Ba3LaWAs5 (P-1) by r²SCAN => mass density 5.60 g/cm^3, cohesive energy E$_{c}$ 4.37 eV/atom
3C-SiC (F-43m), Al on C's site, in the growth that favours it most by r2SCAN with HSE06 band edges (remark: further charges may be stable) => defect formation energy of the +3 charge state for E$_{F}$ at the valence band edge 4.29 eV, defect formation energy of the +2 charge state for E$_{F}$ at the valence band edge 5.08 eV, defect formation energy of the +1 charge state for E$_{F}$ at the valence band edge 5.78 eV, defect formation energy of the 0 charge state for E$_{F}$ at the valence band edge 7.27 eV, defect formation energy of the -1 charge state for E$_{F}$ at the valence band edge 9.23 eV
Ti3AlC (Pm-3m), (100) surface, ending in TiAl over Ti2C and, on the other side, ending in Ti2C over TiAl by r²SCAN => average surface energy 2.07 J/m², average of the principal surface stresses (mean of both faces, tension positive) 2.0 N/m
Mg2HfO4 (Fd-3m), at 600 K by r²SCAN => κ$_{L}$ 9.3 W/(m·K), phonon thermal conductivity of the isotopically pure crystal 9.3 W/(m·K), κ$_{L}$ at 100 nm grain size 5.8 W/(m·K), thermal diffusivity α (lattice only) 2.8 mm²/s, isochoric heat capacity Cv 3.36 MJ/(m³ K), mode-heat-capacity-weighted average anharmonic linewidth as a percentage of frequency 3.7
TiZnSb$_{2}$O$_{6}$ (No. 122) by r2SCAN+rVV10 => atomic volume 15.1 Å^3/atom
Al$_{2}$Ga$_{3}$Ti$_{3}$ (No. 47) by r²SCAN => atomic volume 15.6 Å^3/atom
Ag2GeO3 (P212121), F on O's site, site 4a at 0.15 0.92 0.96 by HSE => (+1/0) CTL above the VBM 1.23 eV, (+1/0) CTL below the CBM 0.09 eV
Mn$_{3}$B$_{7}$O$_{13}$F boracite by r2SCAN+U => energy above the convex hull 0.0 meV/atom, mass density 3.38 g/cm^3
PtRh$_{2}$Ta (No. 123) by r²SCAN => unscreened plasma frequency 4.66 eV, rms band velocity at the Fermi level 4.23 ×10⁵ m/s, product of resistivity and mean free path 10.9 ×10⁻¹⁶ Ω m², minimum unscreened plasma frequency 4.50 eV, plasma frequency along the direction where it is highest 4.75 eV, ρ$_{0λ}$ along the best axis 10.5 ×10⁻¹⁶ Ω m²
Zr$_{2}$UBa$_{3}$O$_{9}$ (No. 164) by HSE => calculated E$_{gap}$ 1.78 eV
CoRuVSi$_{3}$ (No. 160) by r²SCAN => softest optical mode frequency at q = 0 (negative if unstable) 158.6 1/cm
VAl$_{4}$O$_{7}$ (No. 63), T/K = 600 by r2SCAN+U => wavenumber below which vibrational modes carry 50% of the heat current 88 1/cm, wavenumber below which vibrational modes carry 90% of the heat current 358 1/cm
ordered Ga$_{0.25}$Al$_{0.75}$As (No. 164) by GGA-PBEsol => electronic DOS in a window of about ±0.2 eV centered on the Fermi energy 0.297 states/eV per atom
Hg$_{2}$Zn$_{2}$Cd$_{2}$S$_{5}$Te (No. 1) by GGA-PBEsol => atomic volume 24.3 Å^3/atom
MgBeS2 (I-42d), Mg vacancy by r2SCAN with HSE06 band edges => emission bandwidth at 300 K for electron capture by a center of charge -1 0.46 eV
P$_{4}$N$_{3}$Cl$_{11}$ (No. 146) by HSE => calculated E$_{gap}$ 4.28 eV
TiNiPtGa (I-4m2) by r2SCAN + SOC => Ni orbital magnetic moment (spin quantization axis along a) 0.022 Bohr magnetons
B20 SnRh, mobile holes (h⁺) by r2SCAN + SOC (remark: The undoped crystal's own electrons and holes change the coefficient by 10 μV/K or more up to 10²¹ per cm³ at 300 K, up to 10²¹ at 600 K and up to 10²¹ at 900 K, and the second set's often at heavier doping and lower temperature too. Those values hang on the overlap, and on giving electrons and holes the same relaxation time. HSE06 gives these bands no gap) => peak relaxation-time-normalized power factor at 300 K 7.0 ×10¹⁰ W/(m K² s), peak relaxation-time-normalized power factor at 600 K 20 ×10¹⁰ W/(m K² s), peak relaxation-time-normalized power factor at 900 K 22 ×10¹⁰ W/(m K² s)
AuTeCl8 (P-1) by r2SCAN+rVV10 => Bader volume averaged over Au sites 20.3 Å³, Bader volume averaged over Te sites 18.7 Å³, Bader volume averaged over Cl sites 29.8 Å³
Cd$_{2}$HgS$_{3}$ (No. 36) by HSE06 + SOC => S$_{undoped}$(900 K) with DOS scattering -880 uV/K
Ir$_{2}$Rh$_{2}$Si$_{3}$Sb (No. 14) by r²SCAN => elastic shear modulus 94 GPa, E 243 GPa
Pr3O4I (Cmcm) by r²SCAN => ΔE$_{f}$ -3.35 eV/atom
BiCu$_{4}$Sr$_{2}$As$_{3}$ (No. 115) by r²SCAN => ⟨q$_{Bader}$⟩(Sr) 1.42 e, ⟨q$_{Bader}$⟩(Cu) 0.00 e, ⟨q$_{Bader}$⟩(Bi) -0.11 e, ⟨q$_{Bader}$⟩(As) -0.91 e
Mg6MnVO8 (P4/mmm), at 300 K by r2SCAN+U => phonon frequency at 50% of cumulative κ$_{lat}$ (grain size 100 nm) 174 1/cm, phonon frequency at 90% of cumulative κ$_{lat}$ (grain size 100 nm) 360 1/cm